r2SCAN run on NTa2 [No. 162] finished: cell volume V (Z = 3) = 119.5 Å³
r2SCAN run on CsH5Sr2 [No. 140] finished: cell volume V (Z = 4) = 677.4 Å³
SevenNet-0 (machine-learned potential) run on Ge4VZr [No. 22] finished: cell volume V = 397.7 Å³, number of atoms in the cell = 24, volume per atom = 16.57 Å³
r2SCAN run on Sc5CN4 [I4/m] finished: cell volume V = 233.0 Å³, number of atoms in the cell = 20, volume per atom = 11.65 Å³
r2SCAN+rVV10 run on IrLa4SSe2 [No. 10] finished: cell volume V (8 atoms) = 219.8 Å³
PET-OMAD-S (machine-learned potential) run on AgAl6Cu [No. 65] finished: cell volume V (16 atoms) = 246.3 Å³
r2SCAN+rVV10 run on Bi2Y [No. 62] finished: cell volume V (Z = 4) = 358.3 Å³, volume per atom = 29.86 Å³
PBEsol run on Co4NbPt [No. 216] finished: cell volume V (24 atoms) = 289.2 Å³